[PET-OMat-S+D3(BJ) (machine-learned potential)] ordered HgTe0.75Se0.25 (space group P-43m): unit cell volume (8 atoms) = 270.1 Å³
[GGA-PBEsol] RbK2Tl3I6 (space group C2/m) (remark: doubtful: it relaxed to a cell whose proportions differ from the given one's by over 8%): unit cell volume (Z = 2) = 1033 Å³, volume per atom = 43.03 Å³
[rVV10] TaPtS2Se2 (space group C2/m): unit cell volume = 266.9 Å³, number of formula units Z = 2
[GGA-PBEsol] Mn2Ni3Zn (space group P4/mmm): unit cell volume = 140.2 Å³, number of formula units Z = 2